Computed values

At the DFT (r2SCAN) level, Ni₂RhIr₂ (C2/m) shows a magnetic moment of 0.00 μB/formula unit. According to DFT (r2SCAN), copper iron disulfide (CuFeS₂) (Pna2₁) has a magnetic moment of 0.00 μB/formula unit. According to optB88-vdW, Co₂Al₅ (P6₃/mmc) has a magnetic moment of 0.00 μB/formula unit. According to DFT (r2SCAN), Rb3CuSi4 (Ama2) has a magnetic moment of 0.00 μB/formula unit.